r2SCAN+rVV10 gives HgUO4 (space group R-3m) a unit cell volume (hexagonal axes) of 232.4 Å³ and a number of formula units Z of 3.

r2SCAN gives tetragonal Co2Rh3Be2Al2 (space group No. 139) a unit cell volume of 208.3 Å³, a number of formula units Z of 2 and a volume per atom of 11.57 Å³.